DFT results

Formula  Symmetry  Method  Remark  Result
monoclinic InGa2AlSbAs3  No. 8  r2SCAN  -  volume of the conventional unit cell (16 atoms) 410.3 Å³
orthorhombic MgPdIn intermetallic  No. 62  r2SCAN  -  unit-cell volume (12 atoms) 222.7 Å³
rhombohedral MoSb2O6(SO4)2  No. 148  r2SCAN+rVV10  -  unit cell volume (hexagonal axes) 690.3 Å³; number of formula units Z 3
tetragonal SrFePbBi intermetallic  No. 139  PBEsol  not the ground state  unit-cell volume (Z = 4) 434.0 Å³
trigonal In2GaN2As  No. 156  optB86b-vdW  -  volume of the unit cell 216.1 Å³; number of formula units Z 2
tetragonal Ni6AlSn intermetallic  No. 123  r2SCAN  -  cell volume (8 atoms) 94.16 Å³
tetragonal Zr4WMn5 intermetallic  No. 123  PET-OMat-S (machine-learned potential)  -  conventional cell volume (10 atoms) 155.3 Å³
monoclinic bismuth tin telluride (Bi4SnTe4)  No. 12  PBEsol  -  volume of the conventional unit cell (Z = 2) 611.0 Å³; volume per atom 33.95 Å³
C15 ZrZn2  -  PBE+D3  -  volume of the unit cell 387.6 Å³; number of formula units Z 8
triclinic iron titanium oxide (Fe9Ti3O16)  No. 2  r2SCAN+U  -  conventional cell volume 618.8 Å³; number of atoms in the cell 56
(H3O)Cl2  C2/m  r2SCAN+D4  -  volume of the unit cell (24 atoms) 371.5 Å³
beta-Ag2Te  P21/c  r2SCAN+rVV10  -  conventional cell volume 276.7 Å³; number of formula units Z 4
Ruddlesden-Popper Ba2ZrO4  -  HSE06  -  unit-cell volume (14 atoms) 235.3 Å³
tetragonal scandium barium bismuth oxide (ScBa2BiO6)  No. 123  PBE  -  unit-cell volume 156.3 Å³; number of atoms in the cell 10; volume per atom 15.63 Å³
calcite-type vanadium(III) borate  -  BLYP  -  volume of the conventional unit cell (hexagonal axes, Z = 6) 281.4 Å³
monoclinic indium aluminum oxide (InAlO3)  No. 12  HSE06  -  unit cell volume 235.2 Å³; number of formula units Z 4
La4MoSbSe2  P2/m  SevenNet-l3i5 (machine-learned potential)  -  unit cell volume (8 atoms) 247.5 Å³
Li2Ta2SeTe3  P3m1  r2SCAN  -  volume of the unit cell (8 atoms) 172.0 Å³
BaRhB  P4/nmm  PET-OMat-S (machine-learned potential)  -  volume of the unit cell 151.9 Å³; number of formula units Z 2
rutile molybdenum(IV) oxide  No. 136  MACE-MPA-0 (machine-learned potential)  -  unit cell volume (Z = 2) 73.19 Å³
trigonal rubidium rhodium fluoride (Rb2RhF6)  No. 164  PBEsol  -  volume of the unit cell (Z = 1) 145.0 Å³
NbVO5  Pmn21  MACE-MPA-0+D3(BJ) (machine-learned potential)  -  unit cell volume (14 atoms) 188.8 Å³
D023 MnPd3  I4/mmm  r2SCAN  -  cell volume 238.1 Å³; number of atoms in the cell 16
Fe3Ir4Si  R-3m  r2SCAN  -  unit cell volume (hexagonal axes, 24 atoms) 319.0 Å³